Calculated properties

Compound & Space group & Functional & Remark & Result \\
\hline
Cd$_{3}$Si$_{6}$P$_{8}$ & P4$_{3}$32, No. 212 & r2SCAN+rVV10 & - & unit cell volume (Z = 4) 1452 Å³; volume per atom 21.35 Å³ \\
Ca4NiFeMo2O12 & P-1 & r2SCAN+U & - & volume of the conventional unit cell 230.8 Å³; number of atoms in the cell 20 \\
K$_{3}$Ag$_{3}$Sb$_{2}$ & I$\bar{4}$3m, No. 217 & r2SCAN meta-GGA & - & volume of the conventional unit cell 996.5 Å³; number of formula units Z 4 \\
cubic perovskite CaSnO$_{3}$ & - & rigid-ion Morse (force field) & - & conventional cell volume (5 atoms) 64.70 Å³ \\
InSiAsO$_{6}$ & P$\bar{3}$1c, No. 163 & HSE06 hybrid DFT & - & unit cell volume 178.4 Å³; number of atoms in the cell 18; volume per atom 9.910 Å³ \\
YNiSi3 & Cmmm & r2SCAN+D4 & - & volume of the conventional unit cell 321.8 Å³; number of atoms in the cell 20; volume per atom 16.09 Å³ \\
TlBr$_{2}$I & C2/m, No. 12 & rVV10 & - & cell volume V 290.4 Å³; number of atoms in the cell 8; volume per atom 36.29 Å³ \\
SrYCoO$_{4}$ & I4mm, No. 107 & r2SCAN+U & - & unit cell volume (14 atoms) 166.0 Å³ \\
YMo$_{2}$Ga$_{4}$ & I4/mmm, No. 139 & r2SCAN meta-GGA & - & unit cell volume 234.8 Å³; number of formula units Z 2 \\
Cs$_{3}$RbAu$_{2}$Bi$_{2}$ & Pm, No. 6 & MACE-MPA-0 (machine-learned potential) & doubtful: it relaxed to a cell whose proportions differ from the given one's by over 8% & unit cell volume 356.4 Å³; number of formula units Z 1 \\
SrGa$_{2}$(SeO$_{3}$)$_{4}$ & P$\bar{1}$, No. 2 & r2SCAN meta-GGA & - & unit cell volume 523.6 Å³; number of atoms in the cell 38 \\
CaCu$_{2}$As$_{2}$ & P4/nmm, No. 129 & SevenNet-0 (machine-learned potential) & - & unit cell volume 179.6 Å³; number of atoms in the cell 10 \\
InAl$_{7}$N$_{8}$ & P4/mmm, No. 123 & GGA-PBEsol & - & conventional cell volume (16 atoms) 143.3 Å³ \\
CaPdP & Pmc2$_{1}$, No. 26 & r2SCAN meta-GGA & - & cell volume V 237.7 Å³; number of atoms in the cell 12 \\
Mo4S4Se3Te & P3m1 & PBE+D3(BJ) & - & volume of the conventional unit cell 226.7 Å³; number of atoms in the cell 12 \\
MgCdZn$_{4}$Se$_{6}$ & P3m1, No. 156 & GGA-PBEsol & - & conventional cell volume 287.4 Å³; number of atoms in the cell 12 \\
MoFeCu2 & Pmmm & EAM (force field) & doubtful: it relaxed to a cell whose proportions differ from the given one's by over 8% & volume of the conventional unit cell 53.14 Å³; number of atoms in the cell 4 \\
HfCu$_{2}$Si$_{2}$ & I4/mmm, No. 139 & r2SCAN meta-GGA & - & volume of the conventional unit cell (10 atoms) 140.2 Å³ \\
ZnHg$_{3}$Se$_{4}$ & P$\bar{4}$3m, No. 215 & Stillinger-Weber (force field) & - & volume of the conventional unit cell 213.9 Å³; number of atoms in the cell 8 \\
MnFe$_{3}$B$_{2}$ & Fmm2, No. 42 & PET-OMat-S (machine-learned potential) & - & unit-cell volume (Z = 4) 216.5 Å³; volume per atom 9.020 Å³ \\
rhombohedral LaNiO$_{3}$ & - & r2SCAN+U & - & unit cell volume (hexagonal axes) 341.4 Å³; number of atoms in the cell 30 \\
EuMn$_{2}$O$_{3}$ & P$\bar{3}$m1, No. 164 & r2SCAN+U & - & cell volume (Z = 1) 75.06 Å³ \\
TiTaRuCo & P4mm, No. 99 & GGA-PBE & - & volume of the conventional unit cell 58.63 Å³; number of atoms in the cell 4; volume per atom 14.66 Å³ \\
Zn$_{3}$Al$_{4}$Cr$_{2}$O$_{12}$ & C2/m, No. 12 & r2SCAN+U & - & unit cell volume (84 atoms) 816.5 Å³ \\
ZnInCl$_{3}$ & P1, No. 1 & r2SCAN meta-GGA & - & cell volume (Z = 2) 283.4 Å³ \\
Ti$_{3}$Cu$_{4}$ & I4/mmm, No. 139 & r2SCAN meta-GGA & - & unit cell volume 192.5 Å³; number of formula units Z 2 \\
Cd$_{2}$AuAlS$_{4}$ & I$\bar{4}$2m, No. 121 & r2SCAN meta-GGA & - & conventional cell volume 367.7 Å³; number of atoms in the cell 16 \\
MgAu$_{3}$B & Pm$\bar{3}$m, No. 221 & vdW-DF3-opt1 & - & cell volume (Z = 1) 83.11 Å³; volume per atom 16.62 Å³ \\
SiTe$_{2}$ & Ibam, No. 72 & PET-OMat-S+D3(BJ) (machine-learned potential) & - & unit cell volume (12 atoms) 390.1 Å³ \\
Pd$_{2}$Ag$_{3}$Au$_{4}$ & C2/m, No. 12 & r2SCAN+rVV10 & - & volume of the conventional unit cell 297.2 Å³; number of atoms in the cell 18 \\
ZrCo3B & Pm-3m & HSE06 hybrid DFT & - & volume of the unit cell (Z = 1) 55.49 Å³ \\
Nb$_{8}$Si$_{11}$As$_{5}$ & Amm2, No. 38 & r2SCAN meta-GGA & - & volume of the conventional unit cell 760.3 Å³; number of atoms in the cell 48 \\